Simulation summary

At the PBEsol level, Ag1 Be4 Li1 (F-43m) shows an ω<sub>ln</sub> of 40.9 meV and a λ⟨ω²⟩ of 553 meV².

At the r2SCAN+rVV10 level, Y(OH)Se·2H<sub>2</sub>O (Amm2) shows a net magnetic moment μ of 0.00 μ_B/atom.

At the phonons alone in PBEsol, at 300 K level, As1 La1 Mg1 Si1 (P-3m1) shows an electron mean free path λ (300 K) of 9.0 nm.

At the r2SCAN level, Cu1 S6 Ti3 (R-3) shows a net magnetic moment μ of 0.00 μ_B/atom.

At the r2SCANh level, Ca2 O6 Sb1 Sc1 (R3) shows a cell volume per atom of 12.3 Å³ per atom.

At the r2SCAN level, Ge1 Sc1 Ti6 (P-6m2) shows a mass per unit volume of 4.85 g/cm3, an energy above the lowest-energy combination of other phases of 211 meV/atom, a cohesive energy of the solid of 4.59 eV/atom and a total DOS at the Fermi energy of 0.88 per eV per atom.

At the PET-OMat-S (machine-learned potential) level, ordered Ta<sub>0.5</sub>Nb<sub>0.5</sub>N (Pmm2) shows a lowest zone-center optical phonon frequency (negative if imaginary) of 198.4 cm⁻¹.

According to r2SCAN, beta-lithium aluminum hydride has a net magnetic moment μ of 0.00 μ_B/atom.